Computed values

- orthorhombic Cu₃Ge(001) on top of cubic Ge(100): r2SCAN+rVV10 with HSE06 band edges (remark: this method failed a lab check: a barrier's change between two metals on one substrate) electron barrier 0.66 eV, hole barrier 0.01 eV
- rhombohedral Y₆Al₇ (R3̄m): r2SCAN meta-GGA mean Bader basin volume (Y) 20.5 Å³, mean Bader basin volume (Al) 24.2 Å³
- Ta7MnC8 (Fm-3m), j: 1.0, double counting: fixed, bands: r2scan, kelvin: 600: r2SCAN+DMFT at 600 K with J = 1 eV and a fixed double counting magnetic ions' share of the states at the poorer edge of the gap by DMFT, taken as 0 if there is no gap or a wide band sets it 0.00 %
- tetragonal V₄SiAs₂ (I4/mcm): r2SCAN meta-GGA states at the Fermi level per eV per atom of its element (V 3d) 0.87, states at the Fermi level per eV per atom of its element (Si 3p) 0.10, states at the Fermi level per eV per atom of its element (As 4s) 0.016, states at the Fermi level per eV per atom of its element (As 4p) 0.14